First-principles data

Mn3FeB4 (space group Pm) by r2SCAN => unit cell volume (8 atoms) 66.14 Å³
CaZrSb (space group P4/nmm) by r²SCAN+rVV10 => unit cell volume (6 atoms) 158.8 Å³, volume per atom 26.46 Å³
Rb3NbSe4 (space group I-42m) by PET-OMat-S (machine-learned potential) => unit cell volume 751.1 Å³, number of formula units Z 2, volume per atom 46.94 Å³
La3Cu2 (space group I4/mmm) by MACE-MPA-0 (machine-learned potential) => unit cell volume 268.2 Å³, number of formula units Z 2
Ti2ZnSn (space group I4/mmm) by mBEEF => unit cell volume (Z = 2) 135.9 Å³, volume per atom 16.99 Å³
hcp Tb (space group P6_3/mmc) by vdW-DF2 => unit cell volume (2 atoms) 67.56 Å³
antifluorite K2O (space group Fm-3m) by PET-OMat (a learned potential that was trained on PBE), at its own relaxed structure and not DFT's => unit cell volume 272.9 Å³, number of atoms in the cell 12
V3GaC (space group Cmcm) by r2SCAN => unit cell volume (Z = 4) 239.8 Å³
ordered SrTe0.5S0.5 (space group R-3m) by r²SCAN+rVV10 => unit cell volume (hexagonal axes) 382.1 Å³, number of atoms in the cell 12, volume per atom 31.84 Å³
MnFe5Ni4 (space group P4mm) by MEAM (force field) => unit cell volume 116.0 Å³, number of formula units Z 1
C5H3NO3S (space group Pna2_1) by r²SCAN+rVV10 => unit cell volume 585.5 Å³, number of formula units Z 4
V5Si2B (space group I4/mcm) by r2SCAN => unit cell volume (32 atoms) 380.8 Å³
MgCd5Te6 (space group R3) by MACE-MPA-0+D3(BJ) (machine-learned potential) => unit cell volume (hexagonal axes) 1255 Å³, number of formula units Z 3
RbBiCl2F2 (space group P2_1/m) by r²SCAN+rVV10 => unit cell volume 304.9 Å³, number of formula units Z 2, volume per atom 25.41 Å³
Pb4Ir2Pt2C3N (space group Fmmm) by PBEsol (remark: doubtful: two programs disagree under PBEsol) => unit cell volume 891.9 Å³, number of formula units Z 4, volume per atom 18.58 Å³
SbAl3P3As (space group Pmm2) by MACE-MPA-0 (machine-learned potential) => unit cell volume 184.9 Å³, number of formula units Z 1